Calculated properties

- Cs2Se6Tm2U (C2/m): r²SCAN+rVV10 cell volume 743.2 Å³, number of formula units Z 2
- Al4MoTi (Imma): DFT-PBEsol unit cell volume 364.4 Å³, number of atoms in the cell 24
- Co2La4Sn5 (C2/m): DFT-r2SCAN unit-cell volume 585.2 Å³, number of atoms in the cell 22, volume per atom 26.60 Å³
- In6MoO12 (R-3): DFT-HSE06 cell volume V (hexagonal axes) 697.2 Å³, number of atoms in the cell 57